Computed values

Q: What does DFT (PBEsol) give for CrRu2Rh6 [#12]?
A: The unit cell volume (Z = 2) is 238.4 Å³.

Task: estimate the r2SCAN meta-GGA result for LaY2Ni9 [R-3m].
Answer: unit cell volume (hexagonal axes) 519.4 Å³ and number of atoms in the cell 36

Task: estimate the r2SCAN meta-GGA result for SnSi5 [Imm2].
Answer: unit cell volume (Z = 2) 266.3 Å³

Task: estimate the r2SCAN meta-GGA result for CaRuF5 [P21/c].
Answer: unit cell volume (Z = 4) 406.3 Å³